Formula  Symmetry  Case  Functional  Result
ordered Cs₀.₅Rb₀.₅CdP  P4mm, No. 99  (001) biaxial strain, ε_∥ = +1.6%, ε_⊥ = 0  PET-MAD-S 1.6+D3(BJ) (machine-learned potential)  lowest zone-centre optic mode frequency (negative when imaginary) 63.25 cm^-1
MgVI₄  R-3m, No. 166  -  rVV10  lowest zone-centre optic mode frequency (negative when imaginary) 19.20 cm^-1
ScIrSi₃  I4mm, No. 107  -  PBEsol  lowest zone-centre optic mode frequency (negative when imaginary) 96.66 cm^-1
Ga₄BiAs₃  P-43m, No. 215  -  r²SCAN  lowest zone-centre optic mode frequency (negative when imaginary) 58.71 cm^-1; directionally averaged lattice thermal conductivity κ_L at 300 K 15.89 W/mK; directionally averaged lattice thermal conductivity at 300 K without isotope scattering 16.09 W/mK
CuInO2  R-3m  on the lattice of CuTlO2  HISS  lowest zone-centre optic mode frequency (negative when imaginary) 125.0 cm^-1
Ca₂ZnNi₂  Immm, No. 71  -  PBEsol  lowest zone-centre optic mode frequency (negative when imaginary) 122.7 cm^-1
CuCrSe₂ (copper chromium diselenide)  R3m, No. 160  pressure: 15 GPa  r²SCAN  lowest zone-centre optic mode frequency (negative when imaginary) 96.22 cm^-1
rhombohedral sulfur  -  -  LDA  lowest zone-centre optic mode frequency (negative when imaginary) 117.1 cm^-1
ordered Sn₀.₁₂₅Ge₀.₁₂₅Si₀.₇₅  Pm, No. 6  -  CHGNet 0.3.0 (machine-learned potential)  lowest zone-centre optic mode frequency (negative when imaginary) 36.55 cm^-1
HfAlC2  P4/mmm  +1.2% uniaxial strain along [001]  HSE06  lowest zone-centre optic mode frequency (negative when imaginary) 187.9 cm^-1
MgY2Te4  R-3m  -  rVV10  lowest zone-centre optic mode frequency (negative when imaginary) 31.05 cm^-1
Zn7S4TeSe2  Cm  -  Stillinger-Weber (force field)  lowest zone-centre optic mode frequency (negative when imaginary) 52.81 cm^-1
RbHg2InSe4  I222  on the lattice of CsHg2InSe4  r²SCAN  lowest zone-centre optic mode frequency (negative when imaginary) 27.12 cm^-1; ε_∞ (isotropic average) 5.080; directionally averaged long-wavelength refractive index 2.254
Mn₂N (dimanganese nitride)  P6₃/mmc, No. 194  pressure: 6 GPa  LDA  lowest zone-centre optic mode frequency (negative when imaginary) 177.7 cm^-1
Gd₃AlC  Pm-3m, No. 221  -  HSEsol  lowest zone-centre optic mode frequency (negative when imaginary) 67.09 cm^-1
RhPd₂Sn  P4/mmm, No. 123  fixed RhNi₂Sn cell  PBEsol  lowest zone-centre optic mode frequency (negative when imaginary) 171.4 cm^-1
AgTl2AsS2  I-4m2  at 1 GPa  HSE06  lowest zone-centre optic mode frequency (negative when imaginary) 27.35 cm^-1
In3P2  R-3m  on the lattice of In3As2  r²SCAN  lowest zone-centre optic mode frequency (negative when imaginary) 50.51 cm^-1
Hf₂PtSe₃STe₂  Cm, No. 8  under biaxial strain of +1% in the (001) plane  SevenNet-l3i5+D3(BJ) (machine-learned potential)  lowest zone-centre optic mode frequency (negative when imaginary) 37.13 cm^-1
MgMn2O8  P-3m1  -  optB86b-vdW+U  lowest zone-centre optic mode frequency (negative when imaginary) -47.17 cm^-1
MgLiVO₄  Cmcm, No. 63  pressure: 5 GPa  PBEsol  lowest zone-centre optic mode frequency (negative when imaginary) 106.9 cm^-1
Cs2O  -  sheet  optB88-vdW  lowest zone-centre optic mode frequency (negative when imaginary) 53.89 cm^-1
In₅Al₂As₄P₃  R3m, No. 160  shear strain of +6.75% between the [1-100] and [0001] directions  PBEsol  lowest zone-centre optic mode frequency (negative when imaginary) 25.87 cm^-1
Te2Se  R3m  at 1 GPa  PET-MAD-S 1.6+D3(BJ) (machine-learned potential)  lowest zone-centre optic mode frequency (negative when imaginary) 82.56 cm^-1; directionally averaged lattice thermal conductivity κ_L at 300 K 2.617 W/mK; κ_ph(300 K) perpendicular to the c axis 3.264 W/mK; lattice thermal conductivity parallel to c (300 K) 1.321 W/mK; directionally averaged lattice thermal conductivity at 300 K without isotope scattering 2.636 W/mK
MgMnCr4Se8  F-43m  -  PBEsol  lowest zone-centre optic mode frequency (negative when imaginary) 83.56 cm^-1
SrBe₂P₂  I4/mmm, No. 139  -  SOGGA11  lowest zone-centre optic mode frequency (negative when imaginary) 106.3 cm^-1
karelianite (vanadium sesquioxide)  -  [0001] axis strained by +2.4%, remaining dimensions unchanged  r²SCAN  lowest zone-centre optic mode frequency (negative when imaginary) 185.2 cm^-1
Ga₃AlN₃Sb  R3m, No. 160  -  PBEsol  lowest zone-centre optic mode frequency (negative when imaginary) 30.09 cm^-1
YTeO  Cmce, No. 64  -  HSE06  lowest zone-centre optic mode frequency (negative when imaginary) 50.30 cm^-1
B₄N₂AsP  Pm, No. 6  pressure: 3 GPa  r²SCAN  lowest zone-centre optic mode frequency (negative when imaginary) 173.9 cm^-1
ordered In₀.₄Ga₀.₂Al₀.₄As  Imm2, No. 44  -  r²SCAN  lowest zone-centre optic mode frequency (negative when imaginary) 49.54 cm^-1; directionally averaged lattice thermal conductivity κ_L at 300 K 19.61 W/mK; directionally averaged lattice thermal conductivity at 300 K without isotope scattering 19.70 W/mK
Ga4AlP2As3  R3m  +1.5% biaxial strain in the (0001) plane  SevenNet-l3i5 (machine-learned potential)  lowest zone-centre optic mode frequency (negative when imaginary) 45.26 cm^-1